{"compound": "Hf3SSe5", "space_group": "#156", "method": "HSE06+D3(BJ)", "calculated bandgap energy [eV]": 1.14}
{"compound": "HgZn(AsO4)(OH)", "space_group": "Pnma", "method": "r²SCAN", "calculated E_g (direct) [eV]": 2.13, "calculated band gap with SOC [eV]": 2.14}
{"compound": "Ca3TiNb3N8", "space_group": "R-3m", "method": "r²SCAN", "real permittivity ε′ at 633 nm": 11, "imaginary permittivity ε″ at 633 nm": 3.4}
{"compound": "Na3Tl3CaBr8", "space_group": "R-3m", "method": "r²SCAN+rVV10", "energy offset between the first and second valence bands [eV]": 0.38}
{"compound": "C20H14ClNO2", "space_group": "#2", "method": "HSE", "calculated bandgap energy [eV]": 2.99}
{"compound": "Pb2Ti3O8", "space_group": "#12", "system": "valence-band holes", "method": "HSE06 + SOC", "thermopower S with 1e+18 carriers/cm³ at 600 K [μV/K]": 548, "thermopower S with 1e+19 carriers/cm³ at 600 K [μV/K]": 351, "thermopower S with 1e+20 carriers/cm³ at 600 K [μV/K]": 168, "thermopower S with 1e+21 carriers/cm³ at 600 K [μV/K]": 50}
{"compound": "TcCl3", "space_group": "#166", "method": "r²SCAN+rVV10", "electron density-of-states effective mass [m₀]": 13, "effective conduction band density of states (300 K) [per cm³]": 1.2e+21, "energy offset of the next same-spin conduction band [eV]": 0.08, "hole mass [m₀]": 30, "m_h* (DOS) [m₀]": 17, "hole effective density of states (Nv) at room temperature [per cm³]": 1.8e+21}
{"compound": "La6Ag3N2", "space_group": "#139", "method": "r²SCAN", "bulk resistivity times mean free path along the axis where the product is largest [×10⁻¹⁶ Ω m²]": 123}